Computed values

Formula & Symmetry & Case & Functional & Remark & Result \\
\hline
GeLi$_{2}$S$_{2}$Se$_{2}$Zn & C2, #5 & - & PBEsol & doubtful & hole mass (harmonic mean over directions) 0.580 m_e \\
Ta2SnO6 & C2/m & -2.4% biaxial strain in the (001) plane & r2SCAN & - & hole mass (harmonic mean over directions) 1.577 m_e; energy relative to the unstrained cell 12.41 meV/atom; mean in-plane stress, positive in tension -5.485 GPa \\
MgSnF6 & Fm-3m & - & LDA+U & doubtful & hole mass (harmonic mean over directions) 2.720 m_e \\
Rb$_2$TeO$_4$ & I4/mmm & - & PBEsol & - & hole mass (harmonic mean over directions) 2.274 m_e; shear modulus (Hill average) 35.60 GPa; Young's modulus (Hill average) 88.89 GPa; elastic constant C11 181.4 GPa; elastic constant C12 26.86 GPa \\
W$_3$S$_2$Se$_2$Te$_2$ & P3m1 & at p = 0.5 GPa & r2SCAN+rVV10 & - & hole mass (harmonic mean over directions) 1.082 m_e \\
ordered Cd$_{0.2}$Zn$_{0.8}$S$_{0.2}$Se$_{0.8}$ & I$\bar{4}$m2 & - & WC & - & hole mass (harmonic mean over directions) 0.249 m_e \\
BeCdHgSe$_3$ & P3m1 & (0001) plane strained biaxially by -1% & GLLB-SC & - & hole mass (harmonic mean over directions) 0.232 m_e \\
BaPtSeO6 & P312 & - & AM05 & doubtful & hole mass (harmonic mean over directions) 5.368 m_e \\
SO$_2$ & Aea2 & at p = 2 GPa & LDA & - & hole mass (harmonic mean over directions) 1.335 m_e \\
LaYW$_2$N$_6$ & Amm2 & - & PBEsol & doubtful & hole mass (harmonic mean over directions) 1.333 m_e \\
Mg$_3$Zn$_2$HgS$_6$ & P3m1 & - & PBEsol & - & hole mass (harmonic mean over directions) 0.491 m_e; shear modulus (Hill average) 20.17 GPa; Young's modulus (Hill average) 54.69 GPa; elastic constant C11 90.05 GPa; elastic constant C12 49.70 GPa \\
HfZrPtSe$_6$ & Cm & - & r2SCAN & - & hole mass (harmonic mean over directions) 0.490 m_e \\
Hf4ZrS6Se4 & P3m1 & at 0.5 GPa & rev-vdW-DF2 & - & hole mass (harmonic mean over directions) 0.306 m_e \\
Sb$_2$SeS$_2$ & - & two-dimensional (2D) nanosheet & LAK & - & hole mass (harmonic mean over directions) 0.892 m_e \\
Ba2CoHgO4 & P2/m & - & LDA+U & - & hole mass (harmonic mean over directions) 1.268 m_e; largest spin moment on one atom 2.477 μB \\
AgBi$_3$O$_4$Br$_2$ & Amm2 & - & HSE06 & doubtful & hole mass (harmonic mean over directions) 3.946 m_e \\